With DFT-PBEsol, we obtain for Pd6AlSb in No. 65 (remark: doubtful: it relaxed to a cell whose proportions differ from the given one's by over 8%) a unit cell volume (Z = 6) of 721.9 Å³.
With PBE+D3, we obtain for CrB-type ZrNi a conventional cell volume of 129.8 Å³ and a number of atoms in the cell of 8.